GeSi₃O₈ (P4̄) was studied in DFT (PBE), where its E_f equals -2.48 eV/atom.
Within DFT (r2SCAN), Sc₂BeZn₃ (R3̄m) is found to have an E_f of -0.30 eV/atom.
ThSbN (I4/mmm) was studied in r2SCAN+rVV10, where its Fermi-level density of states equals 0.178 per eV per atom.
Within PET-OMat-S (machine-learned potential), alpha-CaF₂ ((111) plane strained biaxially by +1%) is found to have a strain energy of 1.044 meV per atom and a mean in-plane normal stress in the tension-positive convention of 1.178 GPa.
CrV₂O₇ (C2/m) was studied in DFT (r2SCAN), where its volume per atom equals 13.4 A^3/atom.
Within DD-r2SCANH with spin-orbit coupling, PbPdSi(P2O7)2 (P21/m) is found to have a difference between the lowest direct and fundamental band gaps (E_dir − Eg) in DD-r2SCANH of 0.20 eV.
tetragonal MgH₂ (+2.25% shear, axes [001] and [100]) was studied in DFT (r2SCAN), where its calculated energy gap equals 4.35 eV.
Within DFT (LDA), LiAg₂As (Fm3̄m) (remark: doubtful: it includes the strain energy of another functional's geometry) is found to have an E_f of -0.20 eV/atom.
Within DFT (r2SCAN), Fe₃AuB₂ (P6/mmm) is found to have a volume per atom of 10.9 A^3/atom.
Within hybrid DFT (HSE06), Li₂SbAs (P2₁/c) is found to have a calculated minimum direct energy gap of 1.25 eV and a calculated band gap in the presence of spin-orbit coupling of 0.65 eV.
Within r2SCAN+rVV10, PoTe₂ (P3̄m1) is found to have a volume per atom of 35.3 A^3/atom.
Fe₂O(PO₄) (P4₁22) was studied in r2SCAN+U, where its mass per unit volume equals 4.10 g/cm³ and its decomposition energy ΔEd (compound minus competing phases) equals 4 meV per atom. Experiment gives Fe2O(PO4) (Pnma) a density of 4.18 g/cm³ (single crystal, direct density measurement).